Calculated properties

BeHg4Se5 in I-4, missing mercury atom by r²SCAN+rVV10 with HSE06 band edges (remark: further charges may be stable) → transition level (2+/0) above Ev 0.07 eV, transition level (2+/0) below Ec 0.55 eV, transition level (0/2−) above Ev 0.30 eV, transition level (0/2−) below Ec 0.32 eV